| compound | space group | case | functional | result |
|---|---|---|---|---|
| tetragonal LaNiCuSn₂ | P4/nmm, no. 129 | - | r2SCAN | calculated energy band gap 0.00 eV |
| tetragonal RbLuTe₄ | P4/nbm, no. 125 | - | r2SCAN+rVV10 | modulus of the lutetium nuclear quadrupole coupling e²Qq/h 403 MHz; maximum lutetium nuclear quadrupole resonance (NQR) frequency 86.3 MHz; Te-site Vzz 71.1 ×10²¹ V/m²; η of the EFG at Te 0.24 |
| rhombohedral Pa₂SbAs | R-3m, no. 166 | - | r2SCAN+rVV10 | bulk modulus 110 GPa |
| Mg4MnNb3N8 | R-3m | - | r2SCAN | hyperbolic spectral bandwidth Δ(ħω) 0.26 eV; mean ε2 over 800–2500 nm (interband only, no Drude term) 5.2 |
| orthorhombic Ba₂LaInO₅ | Cmc2₁, no. 36 | - | r2SCAN | clamped-ion dielectric permittivity ε(∞) 4.15; ε0 − ε∞ 16.1; refraction index 2.04; double refraction 0.089; reflectance R (hν < Eg) 0.117; electronic polarizability αe 19.3 Å³ per formula unit |
| tetragonal MgCd₄S₅ | I-4, no. 82 | (110) face, terminated by half a layer of S over Cd, S and Cd | r2SCAN+rVV10 | calculated Eg(surface) 0.72 eV |
| monoclinic K₂Cu₃ZrF₁₂ | C2, no. 5 | - | r2SCAN+U | number of electrons in occupied 3p states per K atom 6.0; normalized first moment of the occupied K 3p projected density of states about the VBM -11.34 eV; number of electrons in occupied 3d states per Cu atom 9.1; normalized first moment of the occupied Cu 3d projected density of states about the VBM -2.42 eV; number of electrons in occupied 4d states per Zr atom 1.5; normalized first moment of the occupied Zr 4d projected density of states about the VBM -3.84 eV |
| MgCu2SiSe4 | Pmn21 | Sb substituting for Si, 1 in 4 | r2SCAN+rVV10 | net spin magnetization integrated over the cell 1 μ_B; largest on-site spin moment 0.118 μ_B |
| cubic TaCo₄Cu | F-43m, no. 216 | - | PET-OMat-S (machine-learned potential) | polycrystalline longitudinal sound velocity 5.163 km/s; isotropic aggregate VS 2.661 km/s; elastic Debye temperature θD 387.6 K |
| orthorhombic YOI | Pmmn, no. 59 | - | DD-r2SCANH | calculated Eg^dir 5.850 eV |
| monoclinic Cr₂Se₃ | C2/m, no. 12 | - | HSE06 | calculated Eg (one spin channel) 1.94 eV |
| orthorhombic LaRu₂Ga₅ | Immm, no. 71 | - | r2SCAN | crystallographic density Dx 7.83 g/cm^3 |